Computed values

According to r2SCAN meta-GGA, rhombohedral Mg₃Ag₄Al (space group R-3m) has a states at the Fermi level of 0.23 per eV per atom. At the r2SCAN meta-GGA level, hexagonal Ir₂B₃ (space group P6₃/mmc) shows a states at the Fermi level of 0.21 per eV per atom. At the r2SCAN meta-GGA level, hexagonal Y₆NiSn₂ (space group P-62m) shows a states at the Fermi level of 0.62 per eV per atom. According to r2SCAN meta-GGA, tetragonal ordered Ba₀.₅Ca₀.₅Zn (space group P4/mmm) has a states at the Fermi level of 0.75 per eV per atom. At the r2SCAN meta-GGA level, tetragonal SrCoAgP (space group P4/nmm) shows a states at the Fermi level of 0.44 per eV per atom. At the r2SCAN meta-GGA level, monoclinic Y₄Ga₂S (space group C2/m) shows a states at the Fermi level of 0.46 per eV per atom. At the r2SCAN meta-GGA level, Y3Mg4Rh4 (space group Immm) shows a states at the Fermi level of 0.38 per eV per atom. At the r2SCAN meta-GGA level, CrNi6Al (space group P4/mmm) shows a states at the Fermi level of 0.89 per eV per atom. At the r2SCAN+U level, monoclinic Mn₃O₂F₄ (space group P2₁/c) shows a states at the Fermi level of 0.048 per eV per atom. At the r2SCAN meta-GGA level, tetragonal Ba₂Au₃Al₄Ge (space group P-4m2) shows a states at the Fermi level of 0.52 per eV per atom. At the r2SCAN meta-GGA level, tetragonal ordered Sc₃In₀.₇₅Ga₀.₂₅ (space group P4/mmm) shows a states at the Fermi level of 0.62 per eV per atom. According to r2SCAN+U, cubic LaCu₃Ni₄O₁₂ (space group Im-3) has a states at the Fermi level of 0.18 per eV per atom. At the r2SCAN meta-GGA level, monoclinic Tl₂Cu₂SeS₃ (space group C2) shows a states at the Fermi level of 0.017 per eV per atom. At the r2SCAN meta-GGA level, tetragonal SrAgAu₂Al (space group I-4m2) shows a states at the Fermi level of 0.32 per eV per atom. According to r2SCAN meta-GGA, Mg2Ir3Zn6 (space group C2/m) has a states at the Fermi level of 0.37 per eV per atom. According to r2SCAN meta-GGA, tetragonal Zr₂Fe (space group I4/mcm) has a states at the Fermi level of 1.25 per eV per atom.